First-principles data

Compound, Space group, Functional, Result, experiment
intermetallic ZrRh, "Cmcm, no. 63", hybrid DFT (HSE06), calculated energy gap 0.0 eV, "ZrRh (phase not stated): band gap 0 eV (a metal, no gap)"
La4ZnGaO, Cmcm, DFT (r2SCAN), magnitude of the Ga quadrupole coupling constant 14.2 MHz; highest nuclear quadrupole resonance frequency of gallium 7.08 MHz; electric field gradient Vzz at O 2.65 ×10²¹ V/m²; ηQ(O) 0.00; magnitude of the O quadrupole coupling constant 1.64 MHz; highest nuclear quadrupole resonance frequency of oxygen 0.493 MHz, -